Within r²SCAN+rVV10, Ta3W2Mo4 [I4/mmm] is found to have a unit cell volume (18 atoms) of 292.1 Å³ and a volume per atom of 16.23 Å³.
Within DFT (r2SCAN), SnGe [P63mc] is found to have a unit cell volume of 115.0 Å³ and a number of formula units Z of 2.
Within DFT (r2SCAN), NbMoN2 [P-6m2] is found to have a unit cell volume of 41.84 Å³ and a number of atoms in the cell of 4.
Within SevenNet-0 (machine-learned potential), wurtzite InN [P63mc] is found to have a unit cell volume (4 atoms) of 64.32 Å³.
Within r²SCAN+rVV10, BaBi2Sb [C2/m, no. 12] is found to have a unit cell volume of 279.5 Å³, a number of formula units Z of 2 and a volume per atom of 34.94 Å³.
Within PET-OMAD-S (machine-learned potential), Ta2NbC3 [Immm, no. 71] is found to have a unit cell volume (12 atoms) of 131.7 Å³.
Cu2SiTe3 [Imm2, no. 44] was studied in DFT (r2SCAN), where its unit cell volume (Z = 2) equals 311.9 Å³.
Within PET-OMAD-S+D3(BJ) (machine-learned potential), Pb2HfTiO6 [I4mm, no. 107] is found to have a unit cell volume (20 atoms) of 256.5 Å³.
In3GaSb4 [Amm2, no. 38] was studied in DFT (PBEsol), where its unit cell volume equals 529.4 Å³, its number of formula units Z equals 2 and its volume per atom equals 33.09 Å³.
Within PET-OMAD-S (machine-learned potential), rhombohedral Sb [R-3m] is found to have a unit cell volume (hexagonal axes) of 178.6 Å³ and a number of atoms in the cell of 6.
Within DFT (LDA), VMnCoNi [Pmmm, no. 47] is found to have a unit cell volume (4 atoms) of 41.72 Å³.
Sr23Ca8MoO32 [P4/mmm] was studied in DFT (r2SCAN), where its unit cell volume equals 1041 Å³, its number of formula units Z equals 1 and its volume per atom equals 16.26 Å³.
Within hybrid DFT (HSE06), CsGaO2 [Fd-3m] is found to have a unit cell volume of 597.8 Å³ and a number of atoms in the cell of 32.
Within DFT (r2SCAN), HfNbP [Pnma] is found to have a unit cell volume (Z = 4) of 200.8 Å³ and a volume per atom of 16.73 Å³.
Bi2NiO4 [P4/ncc] was studied in r²SCAN+U, where its unit cell volume equals 409.1 Å³ and its number of atoms in the cell equals 28.
YNi3Au2 [P6/mmm] was studied in BEEF-vdW, where its unit cell volume (6 atoms) equals 100.3 Å³.
SrCa3O8 [P2, no. 3] was studied in SevenNet-0 (machine-learned potential), where its unit cell volume equals 163.2 Å³ and its number of formula units Z equals 1.
Au [Fm-3m, no. 225] was studied in PBE+rVV10L, where its unit cell volume (4 atoms) equals 70.58 Å³.
KrF2 [P212121, no. 19] was studied in r²SCAN+rVV10, where its unit cell volume (36 atoms) equals 702.4 Å³.
Li3Ga [Fm-3m, no. 225] was studied in DFT (PBE), where its unit cell volume equals 262.1 Å³ and its number of atoms in the cell equals 16.
Within r²SCAN+rVV10, Cs3KTe2 [P-4m2, no. 115] is found to have a unit cell volume of 330.1 Å³ and a number of formula units Z of 1.
trigonal Se [P3221, no. 154] was studied in DFT (LDA), where its unit cell volume (3 atoms) equals 69.25 Å³.
Within revPBE, cubic InP [F-43m, no. 216] is found to have a unit cell volume (8 atoms) of 216.2 Å³.
K3Sc2InO6 [C2/m, no. 12] was studied in DFT (r2SCAN), where its unit cell volume equals 334.6 Å³ and its number of atoms in the cell equals 24.